Crystal  Symmetry  Theory  Remark  Result
Pb2TeS  P4/mmm  PW91  -  conventional cell volume 125.4 Å³; number of formula units Z 1; volume per atom 31.35 Å³
Y6AsBi2Sb3  C2  GGA-PBEsol  -  volume of the conventional unit cell 678.1 Å³; number of formula units Z 2
NaLiCdSnTe4  I-4  rVV10  -  unit cell volume 580.2 Å³; number of atoms in the cell 16
Mg2ScPd2  C2/m  GGA-PBEsol  -  unit cell volume (Z = 2) 172.6 Å³
half-Heusler HfNiPb  -  GGA-PBEsol  -  volume of the unit cell (12 atoms) 229.1 Å³; volume per atom 19.09 Å³
TaVB3  Cmcm  r²SCAN  -  conventional cell volume (20 atoms) 184.4 Å³
SnGe2Si3N8  R-3m  vdW-DF3-opt1  -  cell volume V (hexagonal axes) 405.8 Å³; number of atoms in the cell 42
mercury telluride  F-43m  Stillinger-Weber (force field)  -  unit cell volume 269.6 Å³; number of atoms in the cell 8
CdHgZn2Se4  Pm  DFT-LDA  -  cell volume 194.6 Å³; number of formula units Z 1
hexagonal yttrium orthoaluminate  P63/mmc  GGA-PBEsol  -  unit-cell volume (10 atoms) 116.7 Å³; volume per atom 11.67 Å³
TlFeBr4  Pnna  HSE  not the ground state  cell volume (Z = 4) 894.4 Å³; volume per atom 37.27 Å³
CsMgBiBr6  P312  PET-OMat-S (machine-learned potential)  -  volume of the unit cell (9 atoms) 377.4 Å³
Cs4TeO5  I4  r²SCAN  -  cell volume V 477.0 Å³; number of formula units Z 2; volume per atom 23.85 Å³
YInAlN3  Imm2  GGA-PBEsol  -  unit cell volume 142.1 Å³; number of formula units Z 2
Ti5Ir  Cmmm  SOGGA  -  volume of the conventional unit cell 187.1 Å³; number of atoms in the cell 12; volume per atom 15.59 Å³
NaCdAs  Pnma  GGA-PBEsol  -  unit cell volume (12 atoms) 267.5 Å³
NaAl2S3I  Cm  GGA-PBEsol  -  unit cell volume 366.5 Å³; number of atoms in the cell 14
NbWONI4  P1  r2SCAN+D4  -  volume of the conventional unit cell (8 atoms) 218.3 Å³
Lu5In3  P63/mcm  HSEsol  -  volume of the unit cell (Z = 2) 424.8 Å³; volume per atom 26.55 Å³
Ti5Ta4Sn4C6  P3m1  GGA-PBEsol  -  unit-cell volume (Z = 1) 267.5 Å³; volume per atom 14.08 Å³
C30H32N2O8  P-1  r2SCAN+rVV10  -  cell volume (Z = 1) 633.6 Å³
Pb3Sn2Se2Te3  C2/m  PET-OMat-S (machine-learned potential)  -  unit cell volume 644.7 Å³; number of formula units Z 2
DyCu4Au  F-43m  r²SCAN  -  unit cell volume (24 atoms) 350.4 Å³
YInN2  Pm  PET-OMat-S (machine-learned potential)  -  volume of the conventional unit cell (Z = 3) 166.7 Å³